Simulation summary

Task: estimate the r2SCAN meta-GGA result for YRhTe (F-43m).
Answer: conventional cell volume (Z = 4) 274.9 Å³

Q: What does r2SCAN+rVV10 give for LiZn<sub>2</sub>GaO<sub>4</sub> (I-4)?
A: The cell volume V is 177.4 Å³ and the number of atoms in the cell is 16.